Compound, Symmetry, Theory, Result, experiment
Ta-Ni-Ru compound Ta₃NiRu₂, Cmmm, r2SCAN, average Bader charge of Ta 1.11 e; average Bader charge of Ni -0.92 e; average Bader charge of Ru -1.20 e, -
La2RuSi3, Fmmm, r2SCAN, Si 3p electron count per atom (filled states) 2.9; DOS-weighted average of E − EF over occupied Si 3p states -3.01 eV, -
P₂Sb, C2/m, HSE06, computed bandgap energy 0.00 eV, -
BaSrSn2Sb, Imm2, r2SCAN+rVV10, average Bader charge of Ba 1.28 e; average Bader charge of Sr 1.37 e; average Bader charge of Sn -0.70 e; average Bader charge of Sb -1.25 e, -
NdMgNi4H7, F-43m, r2SCAN, ε″(633 nm) 12, -
Sr3Li4Si2, C2/m, optB88-vdW, computed bandgap energy 0.00 eV, -
C₂₀H₁₆Cl₂O₄, P1̄, r2SCAN+rVV10, electron density-of-states effective mass 6.3 m0; electron effective density of states (Nc) at 300 K 4e+20 cm⁻³; splitting between the lowest and second-lowest conduction bands 1.97 eV; mh* 18 m0; DOS effective mass m*_DOS (holes) 13 m0; effective density of states for holes at T = 300 K 1.2e+21 cm⁻³, -
O₁₁PbTe₅, C2/c, r2SCAN, energy above hull (E_hull) 1 meV atom⁻¹; E_coh per atom 3.78 eV atom⁻¹; ρ_calc 6.17 g/cm3; ΔHf (incl. SOC) -1.073 eV atom⁻¹, O11PbTe5 (monoclinic): density = 6.34 g/cm³ (calculated from X-ray cell)